Simulation summary

Task: estimate the r2SCAN+rVV10 result for BaAlPbH [P3m1].
Answer: formation energy -0.6 eV/atom